Computed values

Task: estimate the DFT (r2SCAN) result for HfV₁₄W in Cmmm.
Answer: N_5d(E_F) of Hf in states/(eV·Hf atom) 0.76, N_3d(E_F) of V in states/(eV·V atom) 1.15 and N_5d(E_F) of W in states/(eV·W atom) 0.60

Task: estimate the r2SCAN+rVV10 result for ordered In₀.₇₅Ga₀.₂₅P in I4̄2m.
Answer: mass per unit volume 4.65 g/cm3, ΔE vs. competing phases 10 meV per atom and E_coh 3.53 eV atom⁻¹

Q: What does r2SCAN+U give for FeGaF₆ in R3̄?
A: The fluorine electric field gradient (V_zz) is 12.8 ×10²¹ V/m² and the asymmetry parameter of the electric field gradient at F is 0.21.

Q: What does r2SCAN+rVV10 give for ZnB₁₂H₁₂ in P1̄?
A: The first-neighbor distance r(B–H) is 1.19 angstrom and the first-neighbor distance r(Zn–H) is 2.04 angstrom.